Computed values

WTa2B2 (Cmmm) / PBE / net magnetic moment: 0.00 μB/formula unit
LiSiSe2 (P-1) / r2SCANh / net moment: 0.00 μB per formula unit
V3WS8 (P-6m2) / HSE06+D3(BJ) (remark: another spin order may be lower) / total spin moment: 2.98 μB per formula unit
Cs2Ac3SbPo4 (R-3m) / r2SCAN+rVV10 / magnetic moment per formula unit: 0.00 μB